Simulation summary

* InB7N8 (space group Imm2): PBE+D3(BJ) unit cell volume 329.9 Å³, number of formula units Z 2, volume per atom 10.31 Å³
* Ge3Se4 (space group C2/m): DFT-PBEsol unit cell volume 312.9 Å³, number of atoms in the cell 14
* Cs3AuO (space group P6_3/mmc): r2SCAN+rVV10 volume of the conventional unit cell (10 atoms) 355.7 Å³
* PdNiSi (space group F-43m): PET-OMat-S (machine-learned potential) unit-cell volume (12 atoms) 175.2 Å³